Computed values

r2SCAN with spin–orbit coupling gives orthorhombic cobalt rhodium antimonide (CoRhSb2) (Pmma, No. 51) an orbital moments (spins along c, Co) of 0.077 μB and an orbital moments (spins along b, Co) of 0.070 μB.
r2SCAN with spin–orbit coupling predicts that trigonal NaRhTeO6 (P-31c, No. 163) has an orbital moments (spins along c, Rh) of 0.046 μB, an orbital moments (spins along c, O) of 0.004 μB, an orbital moments (spins along [1 −1 0], Rh) of 0.094 μB and an orbital moments (spins along [1 −1 0], O) of 0.005 μB.
r2SCAN with spin–orbit coupling gives rhombohedral Nb2V3Mn intermetallic (R-3m, No. 166) an orbital moments (spins along a, V) of -0.005 μB.
r2SCAN with spin–orbit coupling gives tetragonal MnCo3Ir12 intermetallic (P4/mmm, No. 123) an orbital moments (spins along c, Mn) of 0.074 μB and an orbital moments (spins along a, Mn) of 0.079 μB.